First-principles data

Sr2Mg3Cd in R-3m by r²SCAN → net moment per formula unit 0.00 μB
Zr3FeSb3 in Cmc21 by r²SCAN → magnetic moment 0.00 μB per formula unit